Computed values

At the r²SCAN level, ScZrIrAg intermetallic [F-43m] shows a mean Bader charge (Sc) of 1.61 e, a mean Bader charge (Zr) of 1.61 e, a mean Bader charge (Ir) of -2.27 e and a mean Bader charge (Ag) of -0.94 e. According to OFR2, PdAu6Cu intermetallic [P4/mmm] has a density of states within about 0.4 eV of the Fermi level of 0.319 states/eV per atom. At the r²SCAN level, LuSn2 [Cmcm] shows a percent change of axes for 1 percent of volume (a) of 0.27, a percent change of axes for 1 percent of volume (b) of 0.48 and a percent change of axes for 1 percent of volume (c) of 0.25. According to derived from HSE06, and from the study of self-trapping (r2SCAN, with the carrier's self-interaction removed), with any spin-orbit correction, zircon-type ZrSiO4 has a calculated band gap, with any spin-orbit shift, less the depth of the self-trapped electron's level of 5.14 eV. According to r2SCAN+rVV10, C24H16Cu4N30 [P-1] has a net magnetic moment of 0.03 μB/atom. According to r²SCAN, ScZr4Rh intermetallic [C2/m] has a permittivity at 633 nm (ε1) of -3.9 and a permittivity at 633 nm (ε2) of 26. At the r2SCAN and HSE06 level, Cl3 Gd2 N1 [Pbcn] shows an electronic permittivity of 3.95, an ionic permittivity of 7.62, a refractive index of 1.99, a birefringence of 0.087, a reflectance below the gap of 0.109 and an electronic polarisability of 16.0 Å³ per formula unit. At the r2SCAN+rVV10 level, a CoGa(110) [Pm-3m]/AlGa3N4(010) [Cm] [wurtzite (11-20)] stack shows a shortest distance across of 2.02 Å and an interface dipole of 0.44 eV. At the r²SCAN level, La2Pd4Cu3 intermetallic [Cmce] shows a mean Bader basin volume (La) of 20.5 Å³, a mean Bader basin volume (Pd) of 19.6 Å³ and a mean Bader basin volume (Cu) of 14.1 Å³. According to a learned potential, harmonic, on a structure that the potential relaxed and DFT didn't, La11Ni4Zn9 intermetallic [Cmmm] has a lowest optical phonon at Γ (negative if imaginary) by a learned potential of 35 cm⁻¹, a highest phonon at Γ without the LO shift by a learned potential of 147 cm⁻¹, a lowest phonon among the waves that double the cell (negative if imaginary) by a learned potential of 8 cm⁻¹, a most imaginary phonon (negative, or 0 if there is none) by a learned potential of 0 cm⁻¹, a top of the phonon spectrum by a learned potential of 149 cm⁻¹ and a mean phonon frequency by a learned potential of 97 cm⁻¹. At the r²SCAN level, the neutral Ba vacancy (V_{Ba}) in barium copper fluoride BaCuF6 [R-3m] (Ba-rich regime) (remark: Another defect let the crystal relax to a form that is 7 meV per atom lower, so the crystal may be unstable, though in a metal so small a gain may come from the sampling of k-points) shows a unrelaxed formation energy of 14.96 eV and a change of net moment of -2 μB. According to r²SCAN, the manganese cobalt phosphide Mn3CoP2 [Pmc21] (remark: metallic, and in good metals electrons carry most of the heat) has a bulk over shear modulus of 1.57, a longitudinal sound speed of 6.78 km/s, a transverse sound speed of 3.98 km/s, a mean sound speed of 4.41 km/s, a Debye temperature of 577 K and a minimum lattice thermal conductivity of 1.6 W/(m K). At the SevenNet-l3i5 (machine-learned potential) level, MgNbIrNi intermetallic [F-43m] shows a lowest optical phonon at the zone centre (negative if imaginary) of -76.61 cm⁻¹. According to r2SCAN, for one domain at 0 K, sodium ozonide [Imm2] has a size of the longitudinal piezoelectric coefficient d along c of 20.5 pC/N. At the r²SCAN level, Al1 B3 Ga2 N2 P4 [Cm] (+1.5% biaxial strain parallel to (001), zero out-of-plane strain) (remark: without LO-TO splitting) shows a highest zone-center phonon frequency of 890 cm-1. At the PBEsol level, the thallium niobium oxide Tl3NbO4 [Imm2] shows a lowest optical phonon at the zone centre (negative if imaginary) of 20.42 cm⁻¹, a mean electronic relative permittivity of 5.284 and a long-wavelength refractive index (mean over directions) of 2.299. According to r²SCAN, the sodium thallium gadolinium fluoride NaTl2GdF6 [I4/m] has an electrons per atom (filled shells, Gd 4f) of 7.1, a band centre from the valence band top (filled shells, Gd 4f) of -1.20 eV, an electrons per atom (filled shells, F 2p) of 5.6 and a band centre from the valence band top (filled shells, F 2p) of -2.05 eV. At the r²SCAN level, the (001) surface of BaSiSe2S [Pnma] shows a surface energy of 0.31 J/m2. At the r2SCAN+rVV10 level, Ag3 As1 Se4 [I-42m] shows a reflectance (450 nm) of 32 %, a reflectance (550 nm) of 28 %, a reflectance (633 nm) of 23 % and a reflectance (650 nm) of 22 %. According to r²SCAN, CuInSn intermetallic [R-3m] has a resistivity times mean free path, ρλ (along c) of 10.85 10⁻¹⁶ Ω m². At the PET-MAD-S 1.6 (machine-learned potential) level, the copper hafnium tantalum arsenide Cu6Hf2TaAs6 [P-31m] shows a lowest optical phonon at the zone centre (negative if imaginary) of 48.12 cm⁻¹. According to r²SCAN, a dilute Zr solute in B2 RuAl [Pm-3m] (remark: it replaces Al; with a chemical potential of -1.42 eV for the replaced atom) has a heat of solution from its element of -1.43 eV. At the r2SCAN+rVV10 level, the barium copper telluride BaCu3Te3 [P63/m] shows a permittivity at 633 nm (ε1) of 6.3 and a permittivity at 633 nm (ε2) of 1.0. At the r²SCAN level, the platinum gold arsenide Pt6AuAs [Fm-3m] shows a volume of 15.7 Å³/atom.